Simulation summary

At the DFT-r2SCAN level, YRh2Si [Cmcm] shows a width of hyperbolic range of 0.00 eV and a mean interband ε2 from 800 to 2500 nm of 32.